DFT results

DFT (PBE) run on AgRhS2 (R-3m) finished: unit cell volume (hexagonal axes, 12 atoms) = 236.6 Å³, volume per atom = 19.72 Å³